First-principles data

According to DFT (r2SCAN), Ag2 As1 Au1 S4 (I-4, #82) has a formation energy of -0.06 eV per atom. At the mBEEF level, the (100) surface of HfTi2C (Cmmm) (4.6 Å film) (remark: doubtful: it includes the strain energy of another functional's geometry) shows a surface energy of 1.81 J/m². At the DFT (r2SCAN) level, Ba1 F12 Nb2 (P1, #1) shows a static dielectric constant of 6.5. At the r2SCAN+U level, K2ZnNiF6 (Fm-3m) shows a mean Bader charge (K) of 0.90 e, a mean Bader charge (Zn) of 1.52 e, a mean Bader charge (Ni) of 1.49 e and a mean Bader charge (F) of -0.80 e. At the HSE06 + spin-orbit coupling level, Bi1 Se1 Te1 (C2/m, #12) shows a undoped conductivity over relaxation time (third, 300 K) of 0.16 ×10¹⁸ per Ω m s, a undoped conductivity over relaxation time (third, 600 K) of 0.82 ×10¹⁸ per Ω m s and a undoped conductivity over relaxation time (third, 900 K) of 2.3 ×10¹⁸ per Ω m s. At the DFT (r2SCAN) level, Mo1 Rh1 V6 (Cmmm, #65) shows a width of hyperbolic range of 0.00 eV and a mean interband ε2 from 800 to 2500 nm of 62. At the r2SCAN+U+rVV10 level, Br8 Cr1 K3 Tl3 (C2/m, #12) shows a mean electron effective mass of 4.10 electron masses. According to optB88-vdW, the (010) face of Al1 Ga3 Pt2 Sc2 (Cm, #8) (4.2 Å thin film) has a density of states within about 0.2 eV of the Fermi level of 0.787 states/eV per atom. According to DFT (r2SCAN), Co8 Y3 Zn1 (R3m, #160) has a net magnetic moment of 0.85 μB per atom. According to r2SCAN+U with independent particles and HSE06's gap, Fe1 Mg1 O4 Sc1 (R3m, #160) (gap: HSE06, wavelength: 193, thickness: 500) has an absorption coefficient at 193 nm of 39.29 per μm, a limiting solar efficiency of a film 500 nm thick of 3.6 %, an electronic permittivity by independent particles of 3.95 and a Abbe number of 18.2. According to r2SCAN+U, brownmillerite Sr2Fe2O5 (Ima2, #46) has an energy above hull of 0.0 meV/atom and a density of 4.98 g/cm³. At the DFT (r2SCAN) level, HfTa5Mo4 (P4/mmm) shows an electrons per atom (filled shells, Hf 5d) of 3.1, a band centre from the Fermi level (filled shells, Hf 5d) of -1.58 eV, an electrons per atom (filled shells, Ta 5d) of 3.9, a band centre from the Fermi level (filled shells, Ta 5d) of -1.99 eV, an electrons per atom (filled shells, Mo 4d) of 5.4 and a band centre from the Fermi level (filled shells, Mo 4d) of -2.01 eV. According to PET-OMAD-S (machine-learned potential), Au2 Ga2 S3 Se1 (C2, #5) has a volume of 21.3 Å³ per atom. At the r2SCAN+rVV10 level, the ZrMo2(100)/MgTe(11-20) interface shows a shortest distance across of 2.77 Å and an interface dipole of -0.415 eV. According to r2SCAN+rVV10, Cu1 Sc1 Sn1 Te3 (Pnma, #62) has a field gradient Vzz (Cu) of -1.35 ×10²¹ V/m², a field gradient's asymmetry (Cu) of 0.87, a quadrupole coupling size (Cu) of 7.19 MHz, a highest NQR line (Cu) of 4.02 MHz, a field gradient Vzz (Sc) of -1.02 ×10²¹ V/m² and a field gradient's asymmetry (Sc) of 0.68. According to DFT (r2SCAN), As2 Nb1 Si2 Ti1 (P4mm, #99) has a field gradient Vzz (Ti) of -1.41 ×10²¹ V/m², a field gradient's asymmetry (Ti) of 0.00, a quadrupole coupling size (Ti) of 8.45 MHz, a highest NQR line (Ti) of 1.81 MHz, a field gradient Vzz (Nb) of -3.19 ×10²¹ V/m² and a field gradient's asymmetry (Nb) of 0.00. According to DFT (r2SCAN), Ca2 Ni2 Si1 (C2/c, #15) has a plasma frequency of 3.38 eV, a rms Fermi velocity of 3.95 ×10⁵ m/s, a resistivity times mean free path of 18.6 ×10⁻¹⁶ Ω m², a lowest plasma frequency of 1.67 eV, a highest plasma frequency of 5.35 eV and a resistivity times mean free path along best axis of 7.98 ×10⁻¹⁶ Ω m². At the DFT (r2SCAN) level, Al6 Fe6 Nb1 (Immm, #71) shows a formation energy of -0.27 eV per atom. At the r2SCAN + spin-orbit coupling level, holes in C4H8BNaO4 (C2/c, #15) shows a highest power factor over relaxation time (300 K) of 8.1 ×10¹⁰ W/(m K² s), a highest power factor over relaxation time (600 K) of 11 ×10¹⁰ W/(m K² s) and a highest power factor over relaxation time (900 K) of 11 ×10¹⁰ W/(m K² s). At the r2SCAN+rVV10 level, Pb1 Sn1 Te2 (R3m, #160) shows a thermal expansion at 300 K (a) of 16.7 ppm/K, a thermal expansion at 300 K (b) of 16.7 ppm/K and a thermal expansion at 300 K (c) of 1.6 ppm/K. At the DFT (r2SCAN) level, Sr2Cu4AuAs3 (P-4m2) shows a colour CIELAB (L*) of 71, a colour CIELAB (a*) of 9, a colour CIELAB (b*) of 6 and a colour CIELAB (C*) of 11. According to r2SCAN+D4, the (100) surface of CaAl4 (I4/mmm) (8.6 Å film) (remark: doubtful) has a density of states within about 0.2 eV of the Fermi level of 0.354 states/eV per atom. According to hybrid DFT (HSE06), a complex of calcium incorporated on the aluminum sublattice and an interstitial copper atom in α-alumina (R-3c, #167) has a metastable transition level above valence band (0/-1) of 7.84 eV and a metastable transition level below conduction band (0/-1) of 0.26 eV. At the hybrid DFT (HSE06) level, ferrous sulfate (Pnma, #62) shows an electronic permittivity of 2.80, a refractive index of 1.67, a birefringence of 0.011, a reflectance below the gap of 0.064 and an electronic polarisability of 6.41 Å³ per formula unit.